Calculations on InAu7Ge2 (space group I4/mmm, tetragonal) with r2SCAN meta-GGA yield a volume of the unit cell of 380.0 Å³ and a number of atoms in the cell of 20.
With DFT (PBE), we obtain for TlScTe2 (space group R-3m, rhombohedral) a conventional cell volume (hexagonal axes, 12 atoms) of 386.0 Å³.
With r2SCAN+rVV10, we obtain for NaCu2S2 (space group P4_2/m, tetragonal) a volume of the conventional unit cell (Z = 2) of 197.5 Å³.
Calculations on NbAl2Co (space group Fmmm, orthorhombic) with DFT (PBEsol) yield a volume of the conventional unit cell (16 atoms) of 228.5 Å³ and a volume per atom of 14.28 Å³.
With PET-OMat-S+D3(BJ) (machine-learned potential), we obtain for Ga2SeS (space group P1, triclinic) a volume of the conventional unit cell of 277.4 Å³ and a number of formula units Z of 3.
Calculations on AgSc5S8 (space group F-43m, cubic) with r2SCAN meta-GGA yield a unit cell volume (56 atoms) of 1236 Å³.
With r2SCANh, we obtain for Lu2S2ICl (space group P2/c, monoclinic) a unit cell volume of 393.0 Å³ and a number of formula units Z of 2.
With r2SCAN+rVV10, we obtain for C12H17NO7 (space group C2, monoclinic) a unit cell volume (Z = 4) of 1316 Å³.
With r2SCAN meta-GGA, we obtain for W6Mo3Cr (space group P21/m) a cell volume V (20 atoms) of 308.2 Å³.
Calculations on MgCdZn2 (space group Cmmm) with BEEF-vdW yield a cell volume of 155.4 Å³ and a number of atoms in the cell of 8.
Calculations on LiGa2SbSe2 (space group P6_3mc, hexagonal) with r2SCAN+rVV10 yield a volume of the unit cell of 903.6 Å³ and a number of formula units Z of 6.
Calculations on UIr6Ge6 (space group P6/mmm, hexagonal) with rVV10 (remark: not the ground state) yield a volume of the unit cell of 220.5 Å³ and a number of atoms in the cell of 13.
Calculations on rock-salt LiBr (space group Fm-3m, cubic) with PW91 yield a unit cell volume (Z = 4) of 169.4 Å³ and a volume per atom of 21.18 Å³.
Calculations on In2GaAlO4 (space group P-6m2) with MACE-MPA-0 (machine-learned potential) yield a conventional cell volume (16 atoms) of 207.5 Å³ and a volume per atom of 12.97 Å³.
With r2SCAN meta-GGA, we obtain for Na3AgBr3I (space group Cm, monoclinic) a volume of the conventional unit cell (16 atoms) of 569.5 Å³ and a volume per atom of 35.59 Å³.
With DFT-LDA, we obtain for InN a volume of the unit cell of 61.57 Å³ and a number of atoms in the cell of 4.